{"compound": "MgTi36SnSi16N18", "space_group": "P-6m2", "method": "DFT-r2SCAN", "unit cell volume (Z = 1) [Å³]": 894.2}
{"compound": "trigonal Ge3C3Sb2", "space_group": "P3m1", "method": "r2SCAN+rVV10", "unit cell volume [Å³]": 345.0, "number of formula units Z": 2}
{"compound": "α-MnMoO4", "method": "r2SCAN+D4", "conventional cell volume (Z = 8) [Å³]": 672.0}
{"compound": "trigonal Ge2STe3", "space_group": "P-3m1", "method": "rev-vdW-DF2", "cell volume V [Å³]": 305.6, "number of formula units Z": 2}
{"compound": "tetragonal SrHfPt", "space_group": "P4/nmm", "method": "HSE12s", "unit cell volume (6 atoms) [Å³]": 165.2, "volume per atom [Å³]": 27.54}
{"compound": "rhombohedral Ti3Mg2", "space_group": "R-3m", "method": "vdW-DF-C09", "unit cell volume (hexagonal axes) [Å³]": 274.1, "number of formula units Z": 3}
{"compound": "Pb2SnS2Se", "space_group": "Imm2", "method": "PET-MAD-S 1.6 (machine-learned potential)", "unit cell volume [Å³]": 324.4, "number of atoms in the cell": 12, "volume per atom [Å³]": 27.03}
{"compound": "trigonal LiYSe2", "space_group": "P3m1", "method": "r2SCAN+rVV10", "unit cell volume [Å³]": 474.8, "number of atoms in the cell": 20, "volume per atom [Å³]": 23.74}
{"compound": "orthorhombic CdSnAsP", "space_group": "I212121", "method": "r2SCAN+rVV10", "unit cell volume (Z = 4) [Å³]": 424.9, "volume per atom [Å³]": 26.56}
{"compound": "monoclinic Na2B8O13", "space_group": "P21/c", "method": "PET-MAD (a learned potential that was trained on r2SCAN), at its own relaxed structure and not DFT's", "unit cell volume [Å³]": 961.4, "number of atoms in the cell": 92}
{"compound": "cubic MnRhCoZn", "space_group": "F-43m", "method": "PET-OMat-S (machine-learned potential)", "conventional cell volume (Z = 4) [Å³]": 201.8}
{"compound": "orthorhombic TeOF2", "space_group": "Pnna", "method": "r2SCAN+rVV10", "volume of the conventional unit cell [Å³]": 272.8, "number of atoms in the cell": 16}
{"compound": "chalcopyrite CuAlSe2", "method": "DFT (LDA)", "unit-cell volume (16 atoms) [Å³]": 330.4}
{"compound": "monoclinic RhAgRu6", "space_group": "P2/m", "method": "DFT-r2SCAN", "cell volume V [Å³]": 111.8, "number of atoms in the cell": 8}
{"compound": "monoclinic LiYO2", "method": "DFT-r2SCAN", "unit cell volume [Å³]": 207.4, "number of atoms in the cell": 16}
{"compound": "tetragonal MnCoAl5", "space_group": "P4/mmm", "method": "DFT-r2SCAN", "unit-cell volume [Å³]": 103.1, "number of atoms in the cell": 7}
{"compound": "perovskite-type SmRh3B", "method": "SevenNet-l3i5 (machine-learned potential)", "conventional cell volume [Å³]": 76.41, "number of atoms in the cell": 5}
{"compound": "cubic MoAl", "space_group": "Fd-3m", "method": "DFT-PBEsol", "cell volume V [Å³]": 235.7, "number of atoms in the cell": 16, "volume per atom [Å³]": 14.73}
{"compound": "monoclinic Mg2SnSiO6", "space_group": "Cc", "method": "MACE-MPA-0 (machine-learned potential)", "unit cell volume [Å³]": 480.0, "number of formula units Z": 4}
{"compound": "TlLaCr2O8", "space_group": "P4/nnc", "method": "DFT-r2SCAN", "cell volume V [Å³]": 367.7, "number of atoms in the cell": 24, "volume per atom [Å³]": 15.32}
{"compound": "PbSnS2", "space_group": "Pmn21", "method": "vdW-DF-cx", "volume of the conventional unit cell (8 atoms) [Å³]": 200.4}
{"compound": "tetragonal V2O5", "space_group": "P4", "method": "DFT-r2SCAN", "unit cell volume (Z = 2) [Å³]": 179.1, "volume per atom [Å³]": 12.79}
{"compound": "trigonal V2WCN2", "space_group": "P3m1", "method": "DFT-r2SCAN", "cell volume (6 atoms) [Å³]": 55.44}
{"compound": "orthorhombic CaRhZn", "space_group": "Imma", "method": "DFT (LDA)", "cell volume V [Å³]": 202.7, "number of atoms in the cell": 12, "volume per atom [Å³]": 16.90}
{"compound": "monoclinic Pt2Ni3Al5", "space_group": "P2/m", "method": "PET-OMat-S (machine-learned potential)", "unit-cell volume (10 atoms) [Å³]": 131.4}
{"compound": "cubic PaZrTc2", "space_group": "Fm-3m", "method": "DFT-r2SCAN", "unit cell volume [Å³]": 302.2, "number of atoms in the cell": 16, "volume per atom [Å³]": 18.89}
{"compound": "monoclinic NaTaCl6", "space_group": "P21/c", "method": "r2SCAN+rVV10", "cell volume V (Z = 4) [Å³]": 805.4, "volume per atom [Å³]": 25.17}
{"compound": "trigonal SnSc4Te7", "space_group": "P-3m1", "method": "r2SCAN+rVV10", "unit-cell volume [Å³]": 366.9, "number of atoms in the cell": 12}
{"compound": "hexagonal BaCuSi", "space_group": "P-6m2", "method": "DFT-HSE06", "volume of the unit cell (Z = 1) [Å³]": 76.36}
{"compound": "rhombohedral MgHgI2", "space_group": "R-3m", "method": "DFT-PBEsol", "unit-cell volume (hexagonal axes, 12 atoms) [Å³]": 489.0}
{"compound": "Cd2ZnS3", "space_group": "P63mc", "method": "DFT-PBEsol", "unit cell volume [Å³]": 273.7, "number of atoms in the cell": 12}
{"compound": "cubic FePtPd2", "space_group": "Fm-3m", "method": "DFT-PBEsol", "volume of the conventional unit cell [Å³]": 229.3, "number of formula units Z": 4}